DFT results

Calculations on Cs3As2Cl9 (P-3m1, #164) with r²SCAN+rVV10 yield an electron mass (in the ab plane) of 0.62 m_e and an electron mass (along c) of 0.58 m_e.
Calculations on OsNaKF6 (P312, #149) with DFT-r2SCAN yield a magnetic moment of 0.22 μB/atom.
Calculations on Zn2As2O7 (C2/m, #12) (on the lattice of Mn2As2O7) with DFT-r2SCAN (remark: without LO-TO splitting) yield a highest zone-center phonon of 952 cm-1.
With r²SCAN with spin–orbit coupling, we obtain for n-type conduction in ScYF6 (Fm-3m, #225) a Seebeck coefficient at 900 K (doping 1e+18 per cm³) of -851 μV/K, a Seebeck coefficient at 900 K (doping 1e+19 per cm³) of -653 μV/K, a Seebeck coefficient at 900 K (doping 1e+20 per cm³) of -454 μV/K and a Seebeck coefficient at 900 K (doping 1e+21 per cm³) of -255 μV/K.
With r²SCAN+rVV10, we obtain for ThP2S6 (P42/m, #84) an energy above hull of 0.0 meV/atom, a cohesive energy of 4.53 eV/atom, a density of 3.43 g/cm³ and a formation energy with spin-orbit coupling of -0.988 eV/atom.
With HSE06 with spin–orbit coupling, we obtain for n-type conduction in wurtzite CdSe (P63mc, #186) a Seebeck coefficient at 300 K (doping 1e+18 per cm³) of -221 μV/K and a Seebeck coefficient at 300 K (doping 1e+19 per cm³) of -75 μV/K.
With DFT-r2SCAN, we obtain for AuAgZr4N2 (Amm2, #38) a field gradient Vzz (Ag) of 10.5 ×10²¹ V/m² and a field gradient's asymmetry (Ag) of 0.11.
With derived from HSE06, and from the study of doping limits (r²SCAN, against HSE06's band edges), we obtain for CaSr5O6 (C2/m, #12) a span between the two doping limits of 4.84 eV.
Calculations on Pd5LaCa4 (P4/mmm, #123) with DFT-r2SCAN yield an absorption of a small sphere in water (400 to 700 nm) of 32 μm²/μm³ and an absorption of a small sphere in water (700 to 1350 nm) of 4.5 μm²/μm³.
Calculations on HfSc2Rb3Te6 (C2/m, #12) with r²SCAN+rVV10 yield an electrons per atom (filled shells, Rb 4p) of 6.0, a band centre from the Fermi level (filled shells, Rb 4p) of -13.02 eV, an electrons per atom (filled shells, Sc 3d) of 1.7, a band centre from the Fermi level (filled shells, Sc 3d) of -3.14 eV, an electrons per atom (filled shells, Hf 5d) of 2.8 and an electrons per atom (filled shells, Te 5s) of 1.8.
Calculations on BaN4 (P-1, #2) with DFT-r2SCAN yield an elastic constant (C11) of 72.0 GPa, an elastic constant (C12) of 20.7 GPa, an elastic constant (C13) of 42.8 GPa, an elastic constant (C22) of 59.7 GPa, an elastic constant (C23) of 29.4 GPa and an elastic constant (C33) of 68.7 GPa.
Calculations on Rh4Si3As (Pm, #6) with DFT-r2SCAN yield an elastic constant (C44) of 109 GPa, an elastic constant (C55) of 109 GPa, an elastic constant (C66) of 92.1 GPa, an elastic constant (C15) of -0.5 GPa, an elastic constant (C25) of -1.3 GPa and an elastic constant (C35) of 7.2 GPa.